{"compound": "BeZnSiGeAs4", "space_group": "C2, No. 5", "system": "C2 order", "method": "AK13", "remark": "doubtful", "conduction-band effective mass [m_0]": 0.25}
{"compound": "LiScMo2O8", "space_group": "P-3m1, No. 164", "method": "r²SCAN", "conduction-band effective mass [m_0]": 1.80}
{"compound": "TbDyS2Cl2", "space_group": "Pmm2, No. 25", "method": "r2SCAN+rVV10", "conduction-band effective mass [m_0]": 0.77}
{"compound": "TlAg3S2", "space_group": "Pbcn, No. 60", "method": "r²SCAN", "conduction-band effective mass [m_0]": 0.34}
{"compound": "RbNa2TaSe4", "space_group": "I-42m, No. 121", "method": "r2SCAN+rVV10", "conduction-band effective mass [m_0]": 1.20}
{"compound": "TlMnSnBr6", "space_group": "P312, No. 149", "method": "r2SCAN+U+rVV10", "conduction-band effective mass [m_0]": 12.00}
{"compound": "CoRhAs2P2", "space_group": "Pc, No. 7", "method": "WC", "conduction-band effective mass [m_0]": 0.57}
{"compound": "Na2ScAsSe2S2", "space_group": "P2/m, No. 10", "method": "r²SCAN", "remark": "doubtful", "conduction-band effective mass [m_0]": 0.29}
{"compound": "Cu2ZnCdGa2S6", "space_group": "P1, No. 1", "system": "-1.2% biaxial strain in the (001) plane", "method": "r2SCAN+D3(BJ)", "conduction-band effective mass [m_0]": 0.17}
{"compound": "AgCuPtF6", "space_group": "P42nm, No. 102", "method": "r²SCAN", "conduction-band effective mass [m_0]": 1.50}
{"compound": "GeSi4C5", "space_group": "Imm2", "method": "GFN1-xTB (tight binding)", "conduction-band effective mass [m_0]": 0.41}
{"compound": "AgV2F12", "space_group": "P-1, No. 2", "method": "r2SCAN+rVV10", "conduction-band effective mass [m_0]": 41.00}
{"compound": "Cs2BeSiS4", "space_group": "Fddd", "method": "r2SCAN+rVV10", "conduction-band effective mass [m_0]": 0.83}
{"compound": "Cd8SeTe7", "space_group": "Pmm2, No. 25", "method": "mBJ", "conduction-band effective mass [m_0]": 0.15}
{"compound": "NaCa2AtO6", "space_group": "P21/c, No. 14", "method": "r²SCAN", "conduction-band effective mass [m_0]": 0.98}
{"compound": "Na2RaCl4", "space_group": "Cmcm, No. 63", "method": "r2SCAN+rVV10", "conduction-band effective mass [m_0]": 0.63}
{"compound": "AgAl5Te8", "space_group": "P-42m", "method": "r2SCAN+rVV10", "conduction-band effective mass [m_0]": 0.52}
{"compound": "In3Ga2N5", "space_group": "I-4m2, No. 119", "method": "AK13", "conduction-band effective mass [m_0]": 0.10}
{"compound": "Rb2K5O2Br3", "space_group": "I4/mmm, No. 139", "method": "r2SCAN+rVV10", "conduction-band effective mass [m_0]": 0.42}
{"compound": "Sr4CrTaO8", "space_group": "Cmmm, No. 65", "method": "r2SCAN+U", "conduction-band effective mass [m_0]": 1.50}
{"compound": "KTlIn2Br4", "space_group": "P2/m, No. 10", "method": "r2SCAN+rVV10", "conduction-band effective mass [m_0]": 0.35}
{"compound": "ZnIn2GeO6", "space_group": "R3, No. 146", "method": "GGA-PBEsol", "conduction-band effective mass [m_0]": 0.18}
{"compound": "ilmenite-type ZnTiO3", "space_group": "R-3", "method": "r²SCAN", "remark": "doubtful", "conduction-band effective mass [m_0]": 3.21}
{"compound": "In2S3", "space_group": "P21/m, No. 11", "method": "r²SCAN", "conduction-band effective mass [m_0]": 0.23}
{"compound": "SrCa2Br6", "space_group": "C2/m, No. 12", "method": "r2SCAN+rVV10", "conduction-band effective mass [m_0]": 0.81}
{"compound": "Rb2AgCdBr5", "space_group": "Cmc21", "method": "r2SCAN+rVV10", "conduction-band effective mass [m_0]": 0.39}
{"compound": "Bi3O2Se3", "space_group": "I4/mmm, No. 139", "method": "r2SCAN+rVV10", "conduction-band effective mass [m_0]": 0.22}
{"compound": "NiGa2TeO6", "space_group": "C2/c, No. 15", "method": "r2SCAN+U", "conduction-band effective mass [m_0]": 2.40}
{"compound": "C5H4Br2S4", "space_group": "P21/c, No. 14", "method": "r2SCAN+rVV10", "conduction-band effective mass [m_0]": 7.70}
{"compound": "(NH4)2PdBr6", "space_group": "Fm-3m, No. 225", "method": "r2SCAN+rVV10", "conduction-band effective mass [m_0]": 0.42}
{"compound": "ScInW2O8", "space_group": "P-3m1, No. 164", "method": "r2SCAN+U", "conduction-band effective mass [m_0]": 1.40}
{"compound": "Ag2InBSe4", "space_group": "I-4, No. 82", "method": "TASK", "conduction-band effective mass [m_0]": 0.15}